{"compound": "Cu2YO4", "space_group": "C2/c, No. 15", "method": "r2SCAN+DMFT at 600 K", "magnetic ions' share of the states at the poorer edge of the gap by DMFT, taken as 0 if there is no gap or a wide band sets it [%]": 6}
{"compound": "MoTi", "space_group": "Cmmm, No. 65", "method": "r2SCAN+DMFT at 600 K with a fixed double counting", "magnetic ions' share of the states at the poorer edge of the gap by DMFT, taken as 0 if there is no gap or a wide band sets it [%]": 0.00}
{"compound": "Cr6Ti5HfGe6", "space_group": "Amm2, No. 38", "system": "double counting: fixed, bands: pbesol, kelvin: 600", "method": "PBEsol+DMFT at 600 K with a fixed double counting", "magnetic ions' share of the states at the poorer edge of the gap by DMFT, taken as 0 if there is no gap or a wide band sets it [%]": 0.00}
{"compound": "Ga4Cr", "space_group": "Pnnm, No. 58", "system": "double counting: following, bands: pbesol, kelvin: 600", "method": "PBEsol+DMFT at 600 K", "magnetic ions' share of the states at the poorer edge of the gap by DMFT, taken as 0 if there is no gap or a wide band sets it [%]": 0.00}
{"compound": "Cs2V5O13", "space_group": "I4mm", "method": "PBEsol+DMFT at 600 K", "magnetic ions' share of the states at the poorer edge of the gap by DMFT, taken as 0 if there is no gap or a wide band sets it [%]": 6}
{"compound": "V2C18SbTe3", "space_group": "P-3m1, No. 164", "system": "double counting: fixed, bands: pbesol, kelvin: 600", "method": "PBEsol+DMFT at 600 K with a fixed double counting", "magnetic ions' share of the states at the poorer edge of the gap by DMFT, taken as 0 if there is no gap or a wide band sets it [%]": 0.00}
{"compound": "CaTi2O4-type ferroferric oxide", "system": "double counting: fixed, bands: pbesol, kelvin: 600", "method": "PBEsol+DMFT at 600 K with a fixed double counting", "magnetic ions' share of the states at the poorer edge of the gap by DMFT, taken as 0 if there is no gap or a wide band sets it [%]": 0.00}
{"compound": "TiAg3Te4", "space_group": "P-43m, No. 215", "method": "PBEsol+DMFT at 600 K with a fixed double counting", "magnetic ions' share of the states at the poorer edge of the gap by DMFT, taken as 0 if there is no gap or a wide band sets it [%]": 0.00}